First-principles data

Co2ClF3 (space group P-1) by r²SCAN+U+rVV10 → V/N 13.9 A^3/atom
Zn2Mg2CsP3 (space group No. 115) by r2SCAN → V/N 23.1 A^3/atom
Ga2AsBi (space group No. 122) by MACE-MPA-0 (machine-learned potential) → V/N 28.1 A^3/atom
pseudobrookite TiSc2O5 by r2SCAN → V/N 12.5 A^3/atom